Calculated properties

the learned potential PET-MAD, at its own relaxed structure and not DFT's gives Au4MoO4 (space group P-4, tetragonal) a MLIP-relaxed volume of 22.49 Å³/atom, a formation energy from a machine learning potential at its own optimized geometries of -0.670 eV/atom and an energy relative to competing phases from a machine-learning potential at its own optimized geometries of 272 meV/atom.
the learned potential PET-MAD, at its own relaxed structure and not DFT's predicts that MoIrAl3 (space group P-3m1) has a MLIP-relaxed volume of 15.34 Å³/atom, a formation energy from a machine learning potential at its own optimized geometries of -0.574 eV/atom and an energy relative to competing phases from a machine-learning potential at its own optimized geometries of 78 meV/atom.